Simulation summary

With r2SCAN+U, we obtain for BaMoF7 (P21/m) a distance to the convex hull of 0.0 meV/atom and a theoretical density of 4.71 g cm⁻³. Calculations on Sr2AlSnTe5 (Cmc2_1) with r2SCAN+rVV10 yield an atomic volume of 33 Å3/atom. With DFT-r2SCAN, we obtain for Sr2Au15In2 (R-3m) a ρ × λ (worst axis) of 20.2 ×10⁻¹⁶ Ω m². With r2SCAN+rVV10, we obtain for AgCu2AsTe4 (I-42m) a 1D u_rms(Ag) at 298 K of 0.156 Å, a 1D u_rms(Cu) at 298 K of 0.147 Å, a 1D u_rms(As) at 298 K of 0.112 Å and a 1D u_rms(Te) at 298 K of 0.126 Å. With DFT-r2SCAN, we obtain for MoAl (P4/nmm) a magnitude of the Al quadrupole coupling constant of 6.48 MHz and a maximum aluminum nuclear quadrupole resonance (NQR) frequency of 1.94 MHz. Calculations on Rh5Pt4 (I4/mmm) with DFT-r2SCAN yield a N(EF) with SOC of 1.56 per eV per atom and a SOC-corrected cohesive energy of 5.23 eV/atom. With r2SCAN+rVV10 shifted to the HSE06 gap, we obtain for CaAl2Se4 (P4/nbm) an index of refraction at 589 nm for light polarized perpendicular to the c-axis of 2.42 and a refractive index n in the crystallographic c direction at λ = 589 nm of 2.54. Calculations on the (110) facet of Pr2Pd2In (P4/mbm) (terminated by Pd over Pr2Pd2) with DFT-r2SCAN yield a work function Φ of 3.9 eV. Calculations on K7CaGd2B15O30 (R32) with DFT-r2SCAN (remark: has imaginary modes; without LO-TO splitting) yield a highest optical phonon frequency at Γ of 1528 cm^-1. Calculations on a self-trapped hole in Sc3GaTe6 (Cmc21) with r2SCAN+rVV10 (remark: no self-trapped carrier was found) yield an energy gain upon self-trapping of 0.00 eV. With DFT-r2SCAN, we obtain for Li4Ge3SiO10 (P1) an electron mass 2° off the a-axis of 0.53 mₑ, an effective electron mass at 19° to the [1−1−1] direction of 0.58 mₑ and an effective mass of electrons (24° from the normal to the a–c plane) of 0.64 mₑ. Calculations on HfZrCu2Ga2 (P-6m2) ((2,2) superlattice) with r2SCAN+SOC yield a formation energy from the elements of -0.5 eV/atom. Calculations on HfAgGe (I4/mmm) with DFT-r2SCAN yield a compression modulus of 129 GPa. With DFT-r2SCAN, we obtain for La3Rh7B2 (I4/mmm) a 5d-projected electron count per La site in the occupied bands of 2.1, a centroid of the occupied La 5d PDOS (EF = 0) of -2.32 eV, a 4f-projected electron count per La site in the occupied bands of 0.3, a centroid of the occupied La 4f PDOS (EF = 0) of -1.69 eV, a 4d-projected electron count per Rh site in the occupied bands of 8.3 and a centroid of the occupied Rh 4d PDOS (EF = 0) of -2.24 eV. Calculations on Ga3AlN4 (P2_1/m) (carriers: holes) with HSE06 with spin-orbit coupling where it matters, averaged at 300 K, over all directions yield a direction-averaged hole mass from HSE06 of 0.77 mₑ. With DFT-r2SCAN, we obtain for Rb2TeF7 (C2/c) an effective mass of electrons of 14.00 mₑ.